Task: estimate the rev-vdW-DF2 result for triclinic CaMgP<sub>2</sub>Te<sub>3</sub>Se<sub>3</sub> (No. 1).
Answer: mixing energy relative to CaMgP<sub>2</sub>Se<sub>6</sub> and CaMgP<sub>2</sub>Te<sub>6</sub> in the R3 structure 7.868 meV/atom